First-principles data

Compound, Space group, Theory, Cell volume per atom [Å³ per atom]
Co3Ni2Ag, P-6m2, EAM (force field), 12.3